{"compound": "Co3Ni3Ge2Si4", "space_group": "Pm", "method": "DFT (r2SCAN)", "volume of the unit cell [Å³]": 140.2, "number of atoms in the cell": 12}
{"compound": "tetragonal AlTlAgCuS₄", "space_group": "I-4, tetragonal", "method": "DFT-LDA", "volume of the conventional unit cell [Å³]": 334.5, "number of atoms in the cell": 16}
{"compound": "trigonal Ge₂SbAsS₅", "space_group": "P3m1, trigonal", "method": "rev-vdW-DF2", "cell volume [Å³]": 190.9, "number of formula units Z": 1}
{"compound": "orthorhombic LaRuAl intermetallic", "space_group": "Pnma, orthorhombic", "method": "DFT (r2SCAN)", "unit cell volume (Z = 8) [Å³]": 494.2, "volume per atom [Å³]": 20.59}
{"compound": "cubic GeH (germanium monohydride)", "space_group": "I2₁3, cubic", "method": "DFT (r2SCAN)", "conventional cell volume [Å³]": 266.2, "number of atoms in the cell": 16}
{"compound": "orthorhombic La₂Se₃ (lanthanum(III) selenide)", "space_group": "Fddd, orthorhombic", "method": "DFT (r2SCAN)", "unit cell volume (Z = 16) [Å³]": 2822}
{"compound": "trigonal RuIrZn₆ intermetallic", "space_group": "P-3m1, trigonal", "method": "DFT (r2SCAN)", "unit cell volume (16 atoms) [Å³]": 216.3}
{"compound": "hexagonal hafnium ruthenium silicide (HfRuSi)", "space_group": "P-6m2, hexagonal", "method": "DFT (r2SCAN)", "unit cell volume [Å³]": 47.78, "number of atoms in the cell": 3}